Crystal & Space group & System & Method & γ [mJ/(mol K²)] \\
\hline
manganese tetraboride (MnB$_4$) & No. 58 & +3% biaxial strain in the (100) plane, other dimensions held & PBEsol+DMFT & 12.905 \\
ordered RuGe$_{0.5}$Si$_{0.5}$ & No. 225 & (110)-oriented surface, 4.2 Å film & PBEsol+DMFT & 4.752 \\
CoNiCu & No. 99 & (110)-oriented surface, 3.5 Å film & PBEsol+DMFT & 58.38 \\
YNi2GeAs & I4mm & - & PBEsol+DMFT & 5.685 \\
Ti$_4$O$_5$ & No. 87 & +2% biaxial strain in the (001) plane & PBEsol+DMFT & 15.192 \\
SrNi$_2$Ge & No. 166 & - & PBEsol+DMFT & 7.180 \\
RuCoCu$_2$Al$_5$ & No. 44 & (010)-oriented surface, 12.3 Å film & PBEsol+DMFT & 15.318 \\
Nb4CN3 & P2/m & - & PBEsol+DMFT & 6.960 \\